First-principles data

rhombohedral PbFeC2O6 (space group R-3m)
functional: LAK
remark: doubtful: it includes the strain energy of another functional's geometry
ΔHf: -1.56 eV atom⁻¹